DFT results

We ran r2SCAN+rVV10 on monoclinic Ra₂Cu₂PuS₅ (space group No. 12) and found that its energy above the hull (EAH) is 0.0 meV per atom, its cohesive energy of the solid is 4.73 eV/atom, its crystal density is 6.84 g/cm^3 and its E_form (SOC) is -1.665 eV/atom. We ran DFT (r2SCAN) on the (10-10) surface of SrAs2O6 (space group P-31m) (ending in 2 O over As) and found that its γ_surf is 0.96 J/m2.